Computed values

With r2SCAN shifted to the HSE06 gap, we obtain for Cu2ZrTe2Se (#12) a zero-frequency electronic refractive index of 3.46, an electronic dielectric constant of 12.0, a refractive index n (λ = 589 nm) of 3.86, a long-wavelength refractive-index anisotropy of 0.365, a birefringence at 589 nm of 0.661 and an optical absorption edge at 1 μm⁻¹ (direct transitions only) of 0.90 eV.
With r2SCAN shifted to the HSE06 gap, we obtain for Ho2S3 (holmium sulfide) (#62) a zero-frequency electronic refractive index of 2.66, an electronic dielectric constant of 7.07, a refractive index n (λ = 589 nm) of 2.94, a long-wavelength refractive-index anisotropy of 0.063, a birefringence at 589 nm of 0.121 and an optical absorption edge at 1 μm⁻¹ (direct transitions only) of 2.07 eV.
With r2SCAN shifted to the HSE06 gap, we obtain for AgBO2 (#122) a zero-frequency electronic refractive index of 2.00, an electronic dielectric constant of 3.98, a refractive index n (λ = 589 nm) of 2.03, a long-wavelength refractive-index anisotropy of 0.002, a birefringence at 589 nm of 0.002 and an Abbe number Vd of 36.
Calculations on C11H14BrNO3 (#4) with r2SCAN+rVV10 shifted to the HSE06 gap yield a zero-frequency electronic refractive index of 1.63, an electronic dielectric constant of 2.67, a refractive index n (λ = 589 nm) of 1.65, a long-wavelength refractive-index anisotropy of 0.081, a birefringence at 589 nm of 0.091 and an Abbe number Vd of 47.
Calculations on Bi4GeS7 (#8) with r2SCAN shifted to the HSE06 gap + SOC yield a zero-frequency electronic refractive index of 4.04, an electronic dielectric constant of 16.3, a refractive index n (λ = 589 nm) of 4.34, a long-wavelength refractive-index anisotropy of 0.695, a birefringence at 589 nm of 0.366 and an optical absorption edge at 1 μm⁻¹ (direct transitions only) of 0.94 eV.
With r2SCAN shifted to the HSE06 gap, we obtain for ordered KMg0.5Zn0.5P (#72) a zero-frequency electronic refractive index of 2.53, an electronic dielectric constant of 6.39, a refractive index n (λ = 589 nm) of 2.80, a long-wavelength refractive-index anisotropy of 0.117, a birefringence at 589 nm of 0.184 and an optical absorption edge at 1 μm⁻¹ (direct transitions only) of 2.45 eV.
Calculations on C18H18SiSn (#2) with r2SCAN+rVV10 shifted to the HSE06 gap yield a zero-frequency electronic refractive index of 1.81, an electronic dielectric constant of 3.27, a refractive index n (λ = 589 nm) of 1.86, a long-wavelength refractive-index anisotropy of 0.134, a birefringence at 589 nm of 0.148 and an Abbe number Vd of 23.
With r2SCAN+rVV10 shifted to the HSE06 gap, we obtain for PdSO4 (#9) a zero-frequency electronic refractive index of 1.88, an electronic dielectric constant of 3.53, a refractive index n (λ = 589 nm) of 1.94, a long-wavelength refractive-index anisotropy of 0.298, a birefringence at 589 nm of 0.360 and an Abbe number Vd of 16.